DFT results

At the PET-OMAD-S (machine-learned potential) level, HfGeS (space group P4/nmm, no. 129) shows a volume of the unit cell (6 atoms) of 101.5 Å³.
According to MACE-MPA-0 (machine-learned potential), Mg2LiNi3In2 (space group P-4m2) has a volume of the unit cell of 123.1 Å³ and a number of atoms in the cell of 8.
At the HSE06 hybrid DFT level, Ga4NAs2Sb (space group I-42m) shows a volume of the unit cell of 327.3 Å³ and a number of formula units Z of 2.
According to RPBE, In2PAs (space group P3m1) has a volume of the unit cell of 117.2 Å³, a number of formula units Z of 1 and a volume per atom of 29.30 Å³.
At the BLYP level, YCl3 (space group C2/m, no. 12) (remark: it relaxed far from the starting structure) shows a volume of the unit cell (Z = 4) of 944.8 Å³.
According to DFT (PBE), Co2RuPtSi8 (space group Pmm2, no. 25) has a volume of the unit cell of 171.0 Å³ and a number of formula units Z of 1.
At the HSE12s level, Cs2AlVTe4 (space group C2, no. 5) shows a volume of the unit cell of 687.8 Å³ and a number of atoms in the cell of 16.
At the DFT-LDA level, 2H-LaBr2 shows a volume of the unit cell (Z = 2) of 187.8 Å³ and a volume per atom of 31.30 Å³.
At the r2SCAN meta-GGA level, TaNb2W3 (space group P2/m, no. 10) shows a volume of the unit cell (Z = 1) of 100.6 Å³ and a volume per atom of 16.76 Å³.
According to DFT (PBEsol), BaPtZnIn (space group R3m, no. 160) has a volume of the unit cell (hexagonal axes, 12 atoms) of 309.1 Å³ and a volume per atom of 25.76 Å³.
According to r²SCAN+rVV10, Hg2PtSnSe4 (space group I-4, no. 82) has a volume of the unit cell (Z = 2) of 445.8 Å³.
According to r²SCAN+D3(BJ), Y2Pd3ZnSi4 (space group P-4m2, no. 115) has a volume of the unit cell (10 atoms) of 167.8 Å³.